At the r2SCAN level, orthorhombic Nb$_{4}$RuBa$_{3}$LiO$_{15}$ [Pmc2$_{1}$, no. 26] shows a cell volume V (Z = 2) of 639.8 Å³ and a volume per atom of 13.33 Å³.
At the PBE level, orthorhombic Pd$_{2}$GeSi [Pmc2$_{1}$, no. 26] shows a unit-cell volume of 128.0 Å³ and a number of formula units Z of 2.
At the r2SCAN level, monoclinic NbAu$_{3}$SeS$_{2}$Te [Cm, no. 8] shows a unit cell volume of 437.7 Å³, a number of formula units Z of 2 and a volume per atom of 27.36 Å³.
At the LDA level, SrH2 [Fm-3m] shows a conventional cell volume (Z = 4) of 188.0 Å³.
According to MACE-MPA-0 (machine-learned potential), orthorhombic tridymite (SiO2) [C2221] has a cell volume V of 379.2 Å³, a number of formula units Z of 8 and a volume per atom of 15.80 Å³.
At the PBEsol level, tetragonal AgYSe$_{2}$ [P$\bar{4}$2$_{1}$m, no. 113] shows a unit-cell volume of 187.1 Å³ and a number of atoms in the cell of 8.
At the r2SCAN level, Sc3Co2In3 [Immm] shows a unit cell volume of 304.2 Å³, a number of atoms in the cell of 16 and a volume per atom of 19.01 Å³.
According to rev-vdW-DF2, NbMo2O8 [P-3m1] has a volume of the unit cell (Z = 1) of 174.1 Å³.
According to PET-OMat-S (machine-learned potential), cubic FeBaO$_{3}$ [Pm$\bar{3}$m, no. 221] has a unit cell volume of 65.30 Å³, a number of atoms in the cell of 5 and a volume per atom of 13.06 Å³.
At the r2SCAN level, orthorhombic PbNbTa$_{7}$ [Imm2, no. 44] shows a unit cell volume of 336.8 Å³ and a number of atoms in the cell of 18.
According to PBEsol, orthorhombic PbHg$_{3}$CdSe$_{5}$ [Imm2, no. 44] has a volume of the unit cell of 612.9 Å³, a number of formula units Z of 2 and a volume per atom of 30.65 Å³.
At the optB88-vdW level, SiGeO4 [Cmmm] shows a cell volume V of 105.4 Å³ and a number of atoms in the cell of 12.
According to PBEsol, cubic IrSrLiH$_{6}$ [F$\bar{4}$3m, no. 216] has a unit cell volume of 378.7 Å³, a number of formula units Z of 4 and a volume per atom of 10.52 Å³.
According to PBEsol, tetragonal CuTi$_{2}$Ge [P4/mmm, no. 123] has a cell volume V (4 atoms) of 57.37 Å³.
According to r2SCAN, cubic Ni$_{2}$Mg$_{3}$As [Fd$\bar{3}$m, no. 227] has a cell volume (Z = 16) of 1470 Å³.
At the r2SCAN level, hexagonal AlMoTiN [P$\bar{6}$m2, no. 187] shows a unit cell volume (8 atoms) of 104.2 Å³ and a volume per atom of 13.03 Å³.
At the Stillinger-Weber (force field) level, monoclinic Zn$_{4}$HgCdSe$_{2}$Te$_{4}$ [C2, no. 5] shows a unit cell volume (24 atoms) of 675.3 Å³.
At the PBEsol level, orthorhombic AlIn$_{2}$Sb$_{3}$ [Cmc2$_{1}$, no. 36] shows a cell volume V of 614.1 Å³, a number of formula units Z of 4 and a volume per atom of 25.59 Å³.
According to MACE-MPA-0 (machine-learned potential), monoclinic AlGa$_{2}$InO$_{6}$ [Cm, no. 8] has a cell volume of 231.3 Å³ and a number of formula units Z of 2.
At the r2SCAN level, cubic RuSi$_{2}$ [Fm$\bar{3}$m, no. 225] shows a cell volume V (12 atoms) of 179.0 Å³ and a volume per atom of 14.92 Å³.
At the PET-OMat-S+D3(BJ) (machine-learned potential) level, monoclinic BiCuSrSe$_{3}$ [P2$_{1}$/m, no. 11] shows a volume of the unit cell of 307.6 Å³, a number of atoms in the cell of 12 and a volume per atom of 25.64 Å³.
At the r2SCAN level, Hf5Zr5Ga6 [Amm2] shows a volume of the unit cell of 639.0 Å³, a number of formula units Z of 2 and a volume per atom of 19.97 Å³.
At the HSE06+D3(BJ) level, monoclinic TaZrHfTe$_{6}$ [Cm, no. 8] shows a unit cell volume (18 atoms) of 475.7 Å³ and a volume per atom of 26.43 Å³.
According to r²SCAN+SOC, orthorhombic ZnTi$_{2}$Ge$_{3}$ [Amm2, no. 38] has a unit cell volume of 188.1 Å³ and a number of formula units Z of 2.
According to PBEsol, tetragonal Mo$_{2}$CaSrO$_{8}$ [I$\bar{4}$, no. 82] has a unit cell volume of 326.6 Å³ and a number of formula units Z of 2.
At the r2SCAN level, tetragonal HgLiFrSe$_{2}$ [I$\bar{4}$m2, no. 119] shows a unit-cell volume (10 atoms) of 295.9 Å³ and a volume per atom of 29.59 Å³.
At the AM05 level, delafossite PdRhO$_{2}$ shows a conventional cell volume (hexagonal axes) of 142.4 Å³ and a number of atoms in the cell of 12.
At the HSE06 level, orthorhombic TiNbTa$_{2}$N$_{4}$ [Pmm2, no. 25] shows a unit cell volume (8 atoms) of 83.29 Å³.
According to MACE-MPA-0 (machine-learned potential), tetragonal AgAu$_{2}$ [I4/mmm, no. 139] has a volume of the conventional unit cell of 109.3 Å³, a number of atoms in the cell of 6 and a volume per atom of 18.22 Å³.
According to rev-vdW-DF2, CdI2-type hafnium(IV) sulfide has a volume of the unit cell (3 atoms) of 65.86 Å³.
At the r²SCAN+rVV10 level, Tl2PdI2Br4 [I4/mmm] shows a unit-cell volume (18 atoms) of 572.6 Å³ and a volume per atom of 31.81 Å³.
At the r2SCAN level, cubic BiCoTi [F$\bar{4}$3m, no. 216] shows a conventional cell volume (Z = 4) of 214.6 Å³.